{"compound": "AuCo2Hf2", "space_group": "No. 127", "method": "PBEsol+DMFT", "largest long-lived d-shell local moment in the paramagnetic state [μB]": 0.192, "largest instantaneous d-shell moment m_inst [μB]": 1.412, "quasiparticle mass enhancement": 1.249}
{"compound": "AlCuCl4", "space_group": "No. 112", "system": "vacancy on the chlorine sublattice (VCl)", "method": "r²SCAN with HSE06 band edges", "ZPL (e⁻ capture at q = 0) [eV]": 2.47, "lattice relaxation energy for electron capture by the 0 charge state [eV]": 0.91, "mean phonon energy E_ph for capture of an electron by the 0 charge state [meV]": 35, "classical barrier for electron capture by multiphonon emission at a center of charge 0 [eV]": 0.67, "PL peak position for radiative electron capture by the 0 charge state [eV]": 1.56, "300 K emission peak width (FWHM) for capture of a CBM electron by the 0 charge state [eV]": 0.55}
{"compound": "Ga4In4As7Sb", "space_group": "No. 6", "system": "neutral vacancy on the indium sublattice (VIn) (site 4 of 4), 32-atom simulation cell", "method": "r2SCAN meta-GGA", "average outward displacement of the defect's nearest neighbors [Å]": -0.247, "largest displacement magnitude among host-lattice atoms [Å]": 0.300}
{"compound": "NpLiRb2S4", "space_group": "No. 10", "method": "HSE06 hybrid DFT", "calculated energy band gap [eV]": 1.66}
{"compound": "Mo2C", "space_group": "No. 58", "system": "neutral interstitial oxygen atom (O_i), 24-atom simulation cell", "method": "r2SCAN meta-GGA", "largest displacement magnitude among host-lattice atoms [Å]": 0.155}
{"compound": "Bi4Ga2Ba3", "space_group": "No. 15", "method": "r²SCAN+rVV10", "electric field gradient V_zz at Ga [×10²¹ V/m²]": 1.51, "(V_xx − V_yy)/V_zz at the Ga site": 0.57, "magnitude of the Ga quadrupole coupling constant [MHz]": 6.23, "highest Ga NQR frequency [MHz]": 3.28}
{"compound": "Pt3Co", "space_group": "No. 65", "system": "double counting: fixed, bands: r2scan, kelvin: 600", "method": "r²SCAN+DMFT at 600 K with a fixed double counting", "relative resistivity variation (assumed scattering rate 1/τ → 0.1/τ) [%]": 43, "paramagnetic-state power factor at 600 K from dynamical mean-field theory [μW/(cm K²)]": 7.4, "electronic thermal conductivity κ_e in the paramagnetic state at 600 K from DMFT [W/mK]": 57.8}
{"compound": "Zn4Ag4Ca3", "space_group": "No. 12", "method": "r2SCAN meta-GGA", "D_calc [g/cm³]": 5.68}
{"compound": "Sn3Ba9N2", "space_group": "No. 164", "method": "r2SCAN meta-GGA", "remark": "has imaginary modes", "lowest phonon frequency ω_min (imaginary shown as negative) [1/cm]": -21}
{"compound": "beta-Li3PO4", "space_group": "Pmn21", "method": "r2SCAN meta-GGA", "shear modulus G [GPa]": 45.8, "E [GPa]": 115, "Poisson's ratio (μ)": 0.25, "D_calc [g/cm³]": 2.51, "bulk modulus B [GPa]": 77.2, "Ranganathan–Ostoja-Starzewski anisotropy index": 0.09, "experiment": "density = 2.46 g/cm³ (lithiophosphate, measured specific gravity)"}
{"compound": "Al6C3N2", "space_group": "No. 166", "system": "holes", "method": "HSE06 + spin-orbit coupling", "largest ratio of power factor to scattering time at 300 K [×10¹⁰ W/(m K² s)]": 11, "largest ratio of power factor to scattering time at 600 K [×10¹⁰ W/(m K² s)]": 21, "largest ratio of power factor to scattering time at 900 K [×10¹⁰ W/(m K² s)]": 31}
{"compound": "zinc-blende GeSi", "space_group": "No. 216", "system": "platinum incorporated on the germanium sublattice (PtGe)", "method": "r²SCAN with HSE06 band edges", "(0/+) thermodynamic transition level above the valence band edge [eV]": 0.08, "(0/+) thermodynamic transition level below the conduction band edge [eV]": 1.02, "(-/0) thermodynamic transition level above the valence band edge [eV]": 0.75, "(-/0) thermodynamic transition level below the conduction band edge [eV]": 0.35, "(2-/-) thermodynamic transition level above the valence band edge [eV]": 1.07, "(2-/-) thermodynamic transition level below the conduction band edge [eV]": 0.03}
{"compound": "Nb3Si2", "space_group": "No. 127", "method": "r2SCAN meta-GGA", "phonon energy at which the cumulative resistivity at 77 K reaches 50% of its total [meV]": 18}
{"compound": "C12H14N2O10U", "space_group": "P-1", "method": "r²SCAN+rVV10", "bulk/shear modulus ratio": 2.06, "longitudinal wave speed c_L [km s⁻¹]": 3.00, "transverse acoustic velocity [km s⁻¹]": 1.63, "mean sound speed [km s⁻¹]": 1.82, "Debye temperature [K]": 247, "κ_min [W/mK]": 0.72}
{"compound": "CaNi2Zn3", "space_group": "P6/mmm", "method": "r2SCAN meta-GGA", "T_c (μ* = 0.10) [K]": 0.17, "T_c (μ* = 0.16) [K]": 0.00}
{"compound": "MnLaO4", "space_group": "No. 141", "method": "r²SCAN+U", "electron mass m* in the basal (ab) plane [m_e]": 12, "effective mass of electrons along the crystallographic c axis [m_e]": 3.0}
{"compound": "Sr4PbSe5", "space_group": "I4/m", "method": "r²SCAN+rVV10", "electric field gradient V_zz at Sr [×10²¹ V/m²]": -0.27, "(V_xx − V_yy)/V_zz at the Sr site": 0.73, "magnitude of the Sr quadrupole coupling constant [MHz]": 1.96, "highest Sr NQR frequency [MHz]": 0.311, "electric field gradient V_zz at Pb [×10²¹ V/m²]": -2.75, "(V_xx − V_yy)/V_zz at the Pb site": 0.00}
{"compound": "Al3Rh2Pd", "space_group": "No. 164", "method": "r2SCAN meta-GGA", "E_form [eV/atom]": -1.03}
{"compound": "BaSr2B2O6", "space_group": "No. 12", "method": "r2SCAN meta-GGA", "magnitude of the Sr quadrupole coupling constant [MHz]": 46.4, "highest Sr NQR frequency [MHz]": 7.73, "electric field gradient V_zz at B [×10²¹ V/m²]": 2.66, "(V_xx − V_yy)/V_zz at the B site": 0.15, "magnitude of the B quadrupole coupling constant [MHz]": 2.61, "highest B NQR frequency [MHz]": 1.31}
{"compound": "Y2SrO4", "space_group": "No. 62", "method": "r2SCAN meta-GGA", "electron Fröhlich parameter α_e": 2.82, "electron-polaron binding energy E_b [meV]": 185, "electron-polaron mass m_pol [m_e]": 1.5, "effective longitudinal optical phonon frequency [meV]": 63}
{"compound": "InNiTeO6", "space_group": "No. 102", "method": "r²SCAN+U", "Curie–Weiss θ [K]": -28}
{"compound": "Nb2TaGe2", "space_group": "No. 127", "method": "PET-MAD-S 1.6 (machine-learned potential)", "G_H [GPa]": 82.63, "modulus of elasticity (Hill average) [GPa]": 212.5, "elastic modulus C11 [GPa]": 277.7, "elastic modulus C12 [GPa]": 132.1, "elastic modulus C13 [GPa]": 114.6, "elastic modulus C33 [GPa]": 222.1}
{"compound": "La2Y2GePTe2", "space_group": "Cmmm", "system": "1 + 1 superlattice", "method": "rVV10", "N(E) within ~0.4 eV of E_F [states/eV per atom]": 0.327}
{"compound": "BiBaNa", "space_group": "No. 189", "method": "r²SCAN and r²SCAN+rVV10", "remark": "signs depend on the cell's orientation", "r11^el [pm/V]": -2.14}
{"compound": "La2Rh2Ag", "space_group": "P2/m", "method": "DFT (PBEsol)", "N(E) within ~0.4 eV of E_F [states/eV per atom]": 0.632, "highest Γ-point phonon frequency of the simulation cell [1/cm]": 175.1}
{"compound": "La3LuBeS7", "space_group": "P63", "system": "at 300 K", "method": "r2SCAN meta-GGA", "50% thermal conductivity accumulation frequency [1/cm]": 35, "90% thermal conductivity accumulation frequency [1/cm]": 109}
{"compound": "wurtzite BP", "space_group": "P63mc", "system": "Mn substituting for B, 1 in 36", "method": "DFT (PBEsol)", "substitution energy [eV]": 3.54}
{"compound": "LiO3", "space_group": "No. 44", "system": "shear strain of +1.2% between the [010] and [100] directions", "method": "MS0", "N(E) within ~0.2 eV of E_F [states/eV per atom]": 0.199, "⟨v_F⟩ [10⁵ m/s]": 3.372, "energy relative to the unstrained structure [meV per atom]": 0.142, "shear stress τ [GPa]": 0.351}
{"compound": "KMoBr6", "space_group": "C2/c", "method": "r²SCAN+U+rVV10", "electric field gradient V_zz at K [×10²¹ V/m²]": -0.23, "(V_xx − V_yy)/V_zz at the K site": 0.55, "magnitude of the K quadrupole coupling constant [MHz]": 0.333, "highest K NQR frequency [MHz]": 0.175, "electric field gradient V_zz at Mo [×10²¹ V/m²]": 7.99, "(V_xx − V_yy)/V_zz at the Mo site": 0.98}
{"compound": "skutterudite IrP3", "space_group": "Im-3", "method": "r2SCAN meta-GGA", "elastic stiffness C11 [GPa]": 358, "elastic stiffness C12 [GPa]": 96.2, "elastic stiffness C44 [GPa]": 125}
{"compound": "UTlCl4", "space_group": "No. 15", "method": "r²SCAN+U", "E_form [eV/atom]": -1.85}
{"compound": "WTi2", "space_group": "No. 63", "method": "DFT (PBEsol)", "calculated energy band gap [eV]": 0.00}